First-principles data

When C₄H₈Cl₂CuN₂O₄ (space group C2/c, monoclinic) is calculated with HSE06, the computed band gap is 3.18 eV.

We ran r2SCAN on SrRhPdAs2 (space group I-4m2) and found that its electrons per atom (filled shells, Rh 4d) is 8.5, its band centre from the Fermi level (filled shells, Rh 4d) is -2.54 eV, its electrons per atom (filled shells, Pd 4d) is 9.3, its band centre from the Fermi level (filled shells, Pd 4d) is -3.65 eV, its electrons per atom (filled shells, As 4s) is 1.7 and its band centre from the Fermi level (filled shells, As 4s) is -11.77 eV.